## CdPbSe2 [P3m1], lattice parameters set to CdHgSe2 values
GGA-PBE results
remark: doubtful: the gap is so narrow that the bands may be crossed or inverted
computed smallest direct gap: 1.372 eV

## BiLi2Na [Fm-3m], lattice parameters set to NaLi2Sb values
WC results
computed smallest direct gap: 0.853 eV